Simulation summary

crystal, space group, functional, remark, result
Hf₂Ni₆Ge, P-3m1, r²SCAN, -, volume of the conventional unit cell (Z = 1) 117.5 Å³
Hf₂WPd, Cmmm, PET-MAD-S 1.6 (machine-learned potential), -, volume of the conventional unit cell (8 atoms) 145.0 Å³
CaMg2AsN, C2/m, PET-MAD-S 1.6 (machine-learned potential), -, cell volume (20 atoms) 426.7 Å³
Si₄GeSn₃, Cm, r²SCAN, -, unit cell volume 410.1 Å³; number of atoms in the cell 16; volume per atom 25.63 Å³
BaCaF2, C2/m, GGA-PBEsol, -, cell volume 204.3 Å³; number of atoms in the cell 8
gray selenium (Se), -, PBE+D3(BJ), -, volume of the conventional unit cell 72.62 Å³; number of atoms in the cell 3; volume per atom 24.21 Å³
AgCuHgSnS₄, I-4, r²SCAN+D3(BJ), -, unit-cell volume (Z = 2) 360.6 Å³
chalcopyrite CdSnP2, I-42d, GGA-PBE, -, unit cell volume 419.0 Å³; number of atoms in the cell 16; volume per atom 26.19 Å³
BaIrNiAg, R3m, DFT-LDA, -, "cell volume (hexagonal axes, 12 atoms) 254.5 Å³"
NbVMo₂, Fm-3m, GGA-PBEsol, -, cell volume 242.7 Å³; number of formula units Z 4; volume per atom 15.17 Å³
Sc₂MnAgC, P4/mmm, GGA-PBEsol, -, volume of the conventional unit cell (Z = 1) 77.17 Å³
Hf₈Ir₄As₃P, Cm, PET-OMat-S (machine-learned potential), -, conventional cell volume 599.0 Å³; number of formula units Z 2
In6Ga4Al2As9N3, P3m1, PET-MAD-S 1.6 (machine-learned potential), -, unit cell volume 534.9 Å³; number of formula units Z 1
LiSiNO, Pmmn, r²SCAN, -, unit cell volume (Z = 2) 60.07 Å³
Ge3Si5, Cm, GFN1-xTB (tight binding), -, unit cell volume 365.8 Å³; number of formula units Z 2
C3Te2, Cmce, r²SCAN+D3(BJ), doubtful, cell volume 517.3 Å³; number of atoms in the cell 20
LiPtGa₂, Fm-3m, GGA-PBEsol, -, volume of the conventional unit cell 227.5 Å³; number of atoms in the cell 16; volume per atom 14.22 Å³
V₂Pt₂S₆TeSe, P1, rVV10, -, unit cell volume 244.2 Å³; number of formula units Z 1
Cr₂Fe₅Pd₃, P2/m, GGA-PBEsol, doubtful, volume of the unit cell (Z = 1) 122.6 Å³; volume per atom 12.26 Å³
Fr₂NaBiI₆, Fm-3m, r²SCAN+rVV10, -, unit-cell volume (40 atoms) 1829 Å³
H₂InPO₅, P-1, GGA-PBEsol, -, unit-cell volume (Z = 2) 186.3 Å³; volume per atom 10.35 Å³
B2 YAu, -, r²SCAN, -, conventional cell volume 46.08 Å³; number of atoms in the cell 2
Hf2N2Te, P63/mmc, r²SCAN, -, cell volume (10 atoms) 163.2 Å³
Li₂YLuS₄, I-4m2, r²SCAN, -, unit cell volume 319.6 Å³; number of formula units Z 2